DFT results

Within mBEEF, tetragonal XeF₂ (space group I4/mmm, #139) (+1.5% [001] uniaxial strain, lateral dimensions fixed) is found to have a conduction-band effective mass of 1.84 m_0.
Within SCAN+rVV10, tetragonal Cu₂CdSiS₄ (space group I4̄2m, #121) is found to have a conduction-band effective mass of 0.21 m_0.
monoclinic CaMg₅Se₆ (space group C2/m, #12) was studied in DFT-r2SCAN, where its conduction-band effective mass equals 0.38 m_0.
Within DFT-PBEsol, n-butane (C₄H₁₀) (at 3 GPa) (remark: doubtful) is found to have a conduction-band effective mass of 1.86 m_0.
Within DFT-r2SCAN, cubic PdAl₂F₆ (space group Fm3̄m, #225) is found to have a conduction-band effective mass of 1.52 m_0.
Within DFT (LDA), orthorhombic HgZn₂Te₃ (space group C222₁, #20) is found to have a conduction-band effective mass of 0.04 m_0.
trigonal CaSbAsO₆ (space group P3̄1m, #162) was studied in DFT-PBEsol, where its conduction-band effective mass equals 0.49 m_0.
Ba2AmTaO6 (space group R-3) was studied in DFT-r2SCAN, where its conduction-band effective mass equals 4.50 m_0.
monoclinic Na₂PdF₅ (space group C2/m, #12) was studied in DFT-r2SCAN, where its conduction-band effective mass equals 0.85 m_0.
monoclinic GdYBr₃ (space group C2/m, #12) was studied in r²SCAN+rVV10, where its conduction-band effective mass equals 1.60 m_0.
Within r²SCAN+rVV10, orthorhombic Ac₂Te₂S (space group Cmc2₁, #36) is found to have a conduction-band effective mass of 0.50 m_0.
cubic Rb₄U₃PuS₁₂ (space group Im3̄m, #229) was studied in r²SCAN+rVV10, where its conduction-band effective mass equals 8.60 m_0.